First-principles data

Q: What does r²SCAN+U give for the (011) surface of VSb2O5 (space group Pnma) (ending in O over Sb, O and VO, from the bulk band edges)?
A: The surface electron affinity (EA) is 3.11 eV.

Task: estimate the r²SCAN+rVV10 shifted to the HSE06 gap result for Ra2Te3 (space group P-1).
Answer: refractive index n (λ → ∞) 2.77, ε_∞ 7.70, birefringence in the long-wavelength limit 1.200, birefringence at a wavelength of 589 nm 4.001 and direct optical absorption onset E_onset at 1 μm⁻¹ 1.92 eV